{"formula": "CoLi2O4Rh", "sg": "C2/m", "xc": "DFT (PBE)", "volume of the conventional unit cell [Å³]": 142.8, "number of atoms in the cell": 16}
{"formula": "HfI6Ru", "sg": "P-31m", "xc": "DFT (LDA)", "unit cell volume (8 atoms) [Å³]": 263.0}
{"formula": "As3B7N2P2", "sg": "Cm", "xc": "hybrid DFT (HSE06)", "conventional cell volume [Å³]": 296.7, "number of atoms in the cell": 28}
{"formula": "CSn7", "sg": "P-43m", "xc": "DFT (PBEsol)", "cell volume [Å³]": 234.2, "number of formula units Z": 1}
{"formula": "Cl5CuMnRb2", "sg": "Cmc2_1", "xc": "r2SCAN+U+rVV10", "volume of the unit cell [Å³]": 941.4, "number of formula units Z": 4, "volume per atom [Å³]": 26.15}
{"formula": "Au4In3Sb2Sn3", "sg": "R3m", "xc": "PET-OMAD-S (machine-learned potential)", "cell volume (hexagonal axes) [Å³]": 883.9, "number of formula units Z": 3}
{"formula": "Mg3CuO4", "sg": "Pm-3m", "xc": "DFT (PBEsol)", "unit cell volume [Å³]": 73.99, "number of atoms in the cell": 8, "volume per atom [Å³]": 9.249}
{"formula": "AgCuGeHgTe4", "sg": "I-4", "xc": "DFT (r2SCAN)", "unit-cell volume [Å³]": 486.4, "number of atoms in the cell": 16}
{"formula": "CdCu4HgS4", "sg": "C2", "xc": "DFT (r2SCAN)", "volume of the conventional unit cell [Å³]": 758.4, "number of formula units Z": 4, "volume per atom [Å³]": 18.96}
{"formula": "NiPdSi4", "sg": "R-3m", "xc": "DFT (PBE)", "cell volume V (hexagonal axes, Z = 3) [Å³]": 269.8}
{"formula": "BeZnS2", "sg": "I-42d", "xc": "DFT (PBEsol)", "unit cell volume (16 atoms) [Å³]": 264.0}
{"formula": "gold (Au)", "sg": "Im-3m", "xc": "r2SCAN+rVV10", "cell volume V (2 atoms) [Å³]": 34.89}
{"formula": "N5NbU4", "sg": "I4/m", "xc": "DFT (r2SCAN)", "volume of the conventional unit cell (20 atoms) [Å³]": 274.0, "volume per atom [Å³]": 13.70}
{"formula": "BaFe2O6Zr", "sg": "P4/mmm", "xc": "DFT (PBEsol)", "remark": "doubtful", "volume of the conventional unit cell [Å³]": 106.8, "number of atoms in the cell": 10}
{"formula": "Au8Zn3", "sg": "C2/m", "xc": "PET-OMat-S (machine-learned potential)", "unit cell volume (22 atoms) [Å³]": 376.4}
{"formula": "SnPt2ReS8", "sg": "Cm", "xc": "rVV10", "conventional cell volume [Å³]": 496.0, "number of formula units Z": 2, "volume per atom [Å³]": 20.67}
{"formula": "Hf3Nb3Si2", "sg": "R-3", "xc": "DFT (r2SCAN)", "cell volume (hexagonal axes, 48 atoms) [Å³]": 860.2, "volume per atom [Å³]": 17.92}
{"formula": "CdNa2Sb2Sr", "sg": "Pmc2_1", "xc": "DFT (PBEsol)", "unit cell volume (12 atoms) [Å³]": 344.9}
{"formula": "FeGa", "sg": "Cmcm", "xc": "r2SCAN+rVV10", "remark": "not the ground state", "unit cell volume [Å³]": 104.5, "number of atoms in the cell": 8}
{"formula": "2H-gallium arsenide", "xc": "GFN1-xTB (tight binding)", "unit cell volume (Z = 2) [Å³]": 96.32}
{"formula": "YBeF5", "sg": "C2/c", "xc": "DFT (r2SCAN)", "unit-cell volume [Å³]": 429.0, "number of atoms in the cell": 28}
{"formula": "Pr2V9Rh2Pd", "sg": "Cmcm", "xc": "DFT (PBE)", "cell volume V (56 atoms) [Å³]": 941.4, "volume per atom [Å³]": 16.81}
{"formula": "Sb2Sn2Te5", "sg": "P-3m1", "xc": "r2SCAN+rVV10", "cell volume [Å³]": 290.5, "number of atoms in the cell": 9}
{"formula": "FeN12Zr23", "sg": "Pmm2", "xc": "DFT (r2SCAN)", "volume of the conventional unit cell (36 atoms) [Å³]": 573.5}
{"formula": "copper(II) nitrate (Cu(NO3)2)", "sg": "I4_1/a", "xc": "r2SCAN+U+rVV10", "volume of the unit cell (72 atoms) [Å³]": 954.0}
{"formula": "matlockite-type BaClF", "xc": "DFT (PBEsol)", "unit-cell volume [Å³]": 134.8, "number of formula units Z": 2}
{"formula": "ErAsTe", "sg": "Pnma", "xc": "vdW-DF-cx", "cell volume V [Å³]": 287.4, "number of formula units Z": 4}
{"formula": "manganese(III) fluoride (MnF3)", "sg": "Immm", "xc": "r2SCAN+U", "cell volume [Å³]": 98.72, "number of formula units Z": 2}
{"formula": "C5H9I4Hg2NO2", "sg": "P1", "xc": "r2SCAN+D3(BJ)", "unit cell volume [Å³]": 785.0, "number of formula units Z": 2}
{"formula": "laitakarite (Bi4Se3)", "xc": "r2SCAN+rVV10", "volume of the unit cell (hexagonal axes, Z = 3) [Å³]": 645.3}
{"formula": "C3H9ClSn", "sg": "P2_1/m", "xc": "rVV10", "unit cell volume [Å³]": 319.6, "number of atoms in the cell": 28}
{"formula": "B2 ruthenium monosilicide", "xc": "DFT (PBEsol)", "unit cell volume (2 atoms) [Å³]": 24.63}